Simulation summary

We ran r2SCAN+D3(BJ) on Lu2S2BrI [Pmm2] and found that its unit cell volume is 180.1 Å³ and its number of formula units Z is 1.
We ran DFT-PBEsol on Al3 Ni2 Ru3 Ti2 [P4mm] and found that its unit-cell volume (Z = 1) is 131.2 Å³.
We ran PET-OMAD-S+D3(BJ) (machine-learned potential) on Ba4P2ClBr [P2/m] and found that its volume of the conventional unit cell is 268.1 Å³ and its number of formula units Z is 1.
When Ga1 In3 O6 [Pna2_1] is calculated with DFT-HSE06, the conventional cell volume (40 atoms) is 508.4 Å³.
When Ir1 Mo1 Ti2 [Fm-3m] is calculated with DFT-r2SCAN, the unit cell volume (Z = 4) is 240.6 Å³.
When Ge2 Se1 Sn1 Te2 [P1] is calculated with DFT (LDA), the conventional cell volume (Z = 2) is 315.6 Å³.
When Ge2 Pd2 Pt1 Ru1 [P-4m2] is calculated with SevenNet-l3i5 (machine-learned potential), the cell volume (6 atoms) is 95.67 Å³ and the volume per atom is 15.94 Å³.
We ran DFT-r2SCAN on Ni3 Si2 Y1 [C2/m] and found that its volume of the conventional unit cell (36 atoms) is 501.1 Å³ and its volume per atom is 13.92 Å³.
When hexagonal HfB2 is calculated with PW91, the volume of the conventional unit cell is 29.96 Å³, the number of atoms in the cell is 3 and the volume per atom is 9.988 Å³.
When C1 Si7 [Pm] is calculated with MACE-MPA-0 (machine-learned potential), the unit cell volume (Z = 1) is 141.5 Å³ and the volume per atom is 17.69 Å³.
When 2H-SnS2 is calculated with PET-MAD-S 1.6+D3(BJ) (machine-learned potential), the unit cell volume is 68.67 Å³, the number of formula units Z is 1 and the volume per atom is 22.89 Å³.
When Ag1 Cs1 Te2 [P4/nmm] is calculated with r2SCAN+rVV10, the volume of the unit cell is 282.8 Å³ and the number of formula units Z is 2.
When cubic BAs [F-43m] is calculated with GFN1-xTB (tight binding), the unit cell volume is 104.5 Å³, the number of atoms in the cell is 8 and the volume per atom is 13.06 Å³.
We ran DFT-r2SCAN on N1 Ta1 [P6_3/mmc] and found that its cell volume (Z = 2) is 42.98 Å³.
When Br6 Hg1 In2 Th1 [P1] is calculated with r2SCAN+rVV10, the unit cell volume is 332.8 Å³ and the number of formula units Z is 1.
When Al1 C1 N1 Si1 [P3m1] is calculated with vdW-DF3-opt1, the unit-cell volume is 41.97 Å³ and the number of atoms in the cell is 4.
When K4TlVMo2O12 [P-3] is calculated with DFT-r2SCAN, the unit cell volume is 721.2 Å³, the number of atoms in the cell is 40 and the volume per atom is 18.03 Å³.
We ran DFT-r2SCAN on Br1 Mg3 N1 [R3m] and found that its unit cell volume (hexagonal axes) is 270.8 Å³, its number of atoms in the cell is 15 and its volume per atom is 18.05 Å³.
We ran DFT-r2SCAN on CsSb3O8 [P-3m1] and found that its cell volume (12 atoms) is 223.9 Å³.
We ran PET-OMat-S (machine-learned potential) on Al3As2Sb [Imm2] and found that its cell volume V is 307.4 Å³ and its number of formula units Z is 2.
We ran N12 on Pb1 S5 Zn4 [I4/mmm] and found that its volume of the unit cell (20 atoms) is 364.6 Å³.
When α-Ti [P6_3/mmc] is calculated with MEAM (force field), the volume of the unit cell is 35.21 Å³, the number of atoms in the cell is 2 and the volume per atom is 17.61 Å³.
We ran r2SCAN+rVV10 on K2 Li2 Se4 Th1 [C2/m] and found that its volume of the conventional unit cell is 481.5 Å³, its number of atoms in the cell is 18 and its volume per atom is 26.75 Å³.
We ran DFT-r2SCAN on Al1 Pd2 Y1 [R-3m] and found that its unit cell volume (hexagonal axes) is 226.0 Å³ and its number of formula units Z is 3.